At the r²SCAN level, cubic CuTi4Se8 (F-43m, #216) shows an energy above the ground-state hull of 5 meV per atom, a cohesive energy (E_coh) of 4.49 eV/atom, a DOS at the Fermi level of 0.51 per eV per atom, a band-structure Sommerfeld coefficient γ_band of 15.7 mJ/(mol K²) and a mass density of 5.21 g cm⁻³.